At the r2SCAN level, YRhSi3 (Cmmm, no. 65) shows an energy above the hull (EAH) of 43 meV/atom, a cohesive energy E_c of 5.49 eV atom⁻¹, a DOS at the Fermi level of 0.43 per eV per atom, a band-structure Sommerfeld coefficient γ_band of 5.10 mJ/(mol K²) and a calculated density of 5.19 g/cm^3. According to r2SCAN+rVV10, AuSnSe2 (R-3m) has an energy above the hull (EAH) of 195 meV/atom, a cohesive energy E_c of 3.31 eV atom⁻¹, a DOS at the Fermi level of 0.45 per eV per atom, a band-structure Sommerfeld coefficient γ_band of 4.24 mJ/(mol K²), a calculated density of 6.78 g/cm^3 and an energy of formation including the spin-orbit interaction of -0.121 eV atom⁻¹. According to r2SCAN, Ba2AlNpS6 (Fm-3m, no. 225) has an energy above the hull (EAH) of 126 meV/atom, a cohesive energy E_c of 4.80 eV atom⁻¹, a DOS at the Fermi level of 0.17 per eV per atom, a band-structure Sommerfeld coefficient γ_band of 4.1 mJ/(mol K²), a calculated density of 4.97 g/cm^3 and an energy of formation including the spin-orbit interaction of -1.835 eV atom⁻¹. At the r2SCAN level, Zr2Ni3CuAl2 (P3m1, no. 156) shows an energy above the hull (EAH) of 0.0 meV/atom, a cohesive energy E_c of 5.14 eV atom⁻¹, a DOS at the Fermi level of 0.36 per eV per atom, a band-structure Sommerfeld coefficient γ_band of 6.88 mJ/(mol K²) and a calculated density of 6.73 g/cm^3. According to r2SCAN+U, Sr3Mn2RhO9 (P-3m1, no. 164) has an energy above the hull (EAH) of 56 meV/atom, a DOS at the Fermi level of 0.25 per eV per atom, a band-structure Sommerfeld coefficient γ_band of 8.8 mJ/(mol K²) and a calculated density of 5.98 g/cm^3. At the r2SCAN level, YbIrSn (P-62m, no. 189) shows an energy above the hull (EAH) of 7 meV/atom, a cohesive energy E_c of 4.90 eV atom⁻¹, a DOS at the Fermi level of 0.93 per eV per atom, a band-structure Sommerfeld coefficient γ_band of 6.60 mJ/(mol K²), a calculated density of 12.86 g/cm^3 and an energy of formation including the spin-orbit interaction of -0.778 eV atom⁻¹. At the r2SCAN level, HfCo6Ga6 (Immm, no. 71) shows an energy above the hull (EAH) of 16 meV/atom, a cohesive energy E_c of 4.24 eV atom⁻¹, a DOS at the Fermi level of 0.25 per eV per atom, a band-structure Sommerfeld coefficient γ_band of 7.5 mJ/(mol K²), a calculated density of 9.15 g/cm^3 and an energy of formation including the spin-orbit interaction of -0.258 eV atom⁻¹. According to r2SCAN+rVV10, Rb2AgCaCl6 (P4/mmm, no. 123) has an energy above the hull (EAH) of 46 meV/atom, a cohesive energy E_c of 3.45 eV atom⁻¹, a DOS at the Fermi level of 0.30 per eV per atom, a band-structure Sommerfeld coefficient γ_band of 7.1 mJ/(mol K²) and a calculated density of 3.13 g/cm^3. At the r2SCAN level, Sc5Pd6Ga (Immm, no. 71) shows an energy above the hull (EAH) of 36 meV/atom, a cohesive energy E_c of 4.84 eV atom⁻¹, a DOS at the Fermi level of 0.55 per eV per atom, a band-structure Sommerfeld coefficient γ_band of 15.6 mJ/(mol K²) and a calculated density of 7.48 g/cm^3. At the r2SCAN level, Pd6GaTe (P4/mmm) shows an energy above the hull (EAH) of 65 meV/atom, a cohesive energy E_c of 4.04 eV atom⁻¹, a DOS at the Fermi level of 0.48 per eV per atom, a band-structure Sommerfeld coefficient γ_band of 9.12 mJ/(mol K²), a calculated density of 11.07 g/cm^3 and an energy of formation including the spin-orbit interaction of -0.322 eV atom⁻¹. According to r2SCAN, GdPuMn2As2O2 (P4mm, no. 99) has an energy above the hull (EAH) of 0.0 meV/atom, a cohesive energy E_c of 5.17 eV atom⁻¹, a DOS at the Fermi level of 0.16 per eV per atom, a band-structure Sommerfeld coefficient γ_band of 3.04 mJ/(mol K²), a calculated density of 8.12 g/cm^3 and an energy of formation including the spin-orbit interaction of -2.031 eV atom⁻¹. At the r2SCAN level, Zr4N3 (C2/m, no. 12) shows an energy above the hull (EAH) of 1 meV/atom, a cohesive energy E_c of 7.01 eV atom⁻¹, a DOS at the Fermi level of 0.36 per eV per atom, a band-structure Sommerfeld coefficient γ_band of 5.95 mJ/(mol K²) and a calculated density of 6.97 g/cm^3. At the r2SCAN level, V3W3B8 (Pmm2) shows an energy above the hull (EAH) of 22 meV/atom, a cohesive energy E_c of 6.87 eV atom⁻¹, a DOS at the Fermi level of 0.32 per eV per atom, a band-structure Sommerfeld coefficient γ_band of 10.6 mJ/(mol K²), a calculated density of 10.33 g/cm^3 and an energy of formation including the spin-orbit interaction of -0.612 eV atom⁻¹. At the r2SCAN level, KSrZn2F8 (I-4, no. 82) shows an energy above the hull (EAH) of 95 meV/atom, a cohesive energy E_c of 3.86 eV atom⁻¹, a DOS at the Fermi level of 0.69 per eV per atom, a band-structure Sommerfeld coefficient γ_band of 19.6 mJ/(mol K²) and a calculated density of 3.76 g/cm^3. At the r2SCAN+rVV10 level, Sr2Pt3AgBi4 (P-4m2) shows an energy above the hull (EAH) of 52 meV/atom, a cohesive energy E_c of 4.11 eV atom⁻¹, a DOS at the Fermi level of 0.33 per eV per atom, a band-structure Sommerfeld coefficient γ_band of 7.8 mJ/(mol K²), a calculated density of 11 g/cm^3 and an energy of formation including the spin-orbit interaction of -0.474 eV atom⁻¹. According to r2SCAN, CaNi5In (R-3m, no. 166) has an energy above the hull (EAH) of 12 meV/atom, a cohesive energy E_c of 4.12 eV atom⁻¹, a DOS at the Fermi level of 0.63 per eV per atom, a band-structure Sommerfeld coefficient γ_band of 10.36 mJ/(mol K²) and a calculated density of 7.51 g/cm^3. At the r2SCAN level, La23Mg4Ni7 (P63mc, no. 186) shows an energy above the hull (EAH) of 0.0 meV/atom, a cohesive energy E_c of 4.00 eV atom⁻¹, a DOS at the Fermi level of 1.05 per eV per atom, a band-structure Sommerfeld coefficient γ_band of 84.3 mJ/(mol K²) and a calculated density of 6.05 g/cm^3. According to r2SCAN, Sc4BSe3 (Cmmm, no. 65) has an energy above the hull (EAH) of 32 meV/atom, a cohesive energy E_c of 5.30 eV atom⁻¹, a DOS at the Fermi level of 0.28 per eV per atom, a band-structure Sommerfeld coefficient γ_band of 5.20 mJ/(mol K²) and a calculated density of 4.63 g/cm^3. According to r2SCAN, RhPdPt (P3m1) has an energy above the hull (EAH) of 45 meV/atom, a cohesive energy E_c of 5.06 eV atom⁻¹, a DOS at the Fermi level of 1.37 per eV per atom, a band-structure Sommerfeld coefficient γ_band of 9.69 mJ/(mol K²), a calculated density of 15.2 g/cm^3 and an energy of formation including the spin-orbit interaction of 0.013 eV atom⁻¹. At the r2SCAN level, Y6Ag2Ge (P-62m, no. 189) shows an energy above the hull (EAH) of 69 meV/atom, a cohesive energy E_c of 4.17 eV atom⁻¹, a DOS at the Fermi level of 0.67 per eV per atom, a band-structure Sommerfeld coefficient γ_band of 14.22 mJ/(mol K²) and a calculated density of 5.60 g/cm^3. At the r2SCAN level, HfZrNb2Sn2 (I4mm) shows an energy above the hull (EAH) of 1 meV/atom, a cohesive energy E_c of 5.65 eV atom⁻¹, a DOS at the Fermi level of 0.46 per eV per atom, a band-structure Sommerfeld coefficient γ_band of 6.48 mJ/(mol K²), a calculated density of 9.11 g/cm^3 and an energy of formation including the spin-orbit interaction of -0.410 eV atom⁻¹. According to r2SCAN, Ba8CuSi16 (Pm, no. 6) has an energy above the hull (EAH) of 31 meV/atom, a cohesive energy E_c of 4.21 eV atom⁻¹, a DOS at the Fermi level of 0.16 per eV per atom, a band-structure Sommerfeld coefficient γ_band of 9.2 mJ/(mol K²) and a calculated density of 3.71 g/cm^3. According to r2SCAN, Ru9Al3B8 (P-62m, no. 189) has an energy above the hull (EAH) of 30 meV/atom, a cohesive energy E_c of 6.30 eV atom⁻¹, a DOS at the Fermi level of 0.30 per eV per atom, a band-structure Sommerfeld coefficient γ_band of 14.2 mJ/(mol K²) and a calculated density of 8.51 g/cm^3. According to r2SCAN, VNiPt4 (C2/m, no. 12) has an energy above the hull (EAH) of 70 meV/atom, a cohesive energy E_c of 5.67 eV atom⁻¹, a DOS at the Fermi level of 0.91 per eV per atom, a band-structure Sommerfeld coefficient γ_band of 12.84 mJ/(mol K²), a calculated density of 17.33 g/cm^3 and an energy of formation including the spin-orbit interaction of -0.318 eV atom⁻¹.